DFT results

compound & symmetry & system & theory & result \\
\hline
Y$_{4}$Ir$_{7}$Pb$_{6}$ & Im-3m & +1% [001] uniaxial strain & r2SCAN & density of states within about 0.4 eV of the Fermi level 0.379 states/eV per atom; energy relative to the unstrained cell 1.248 meV/atom; uniaxial stress, positive in tension 1.895 GPa \\
Ti$_{3}$TaAl$_{2}$N$_{2}$ & P-3m1 & P-3m1 ordering, 17% unlike pairs & r2SCAN & density of states within about 0.4 eV of the Fermi level 0.400 states/eV per atom; energy relative to the P3m1 order -0.271 meV/atom \\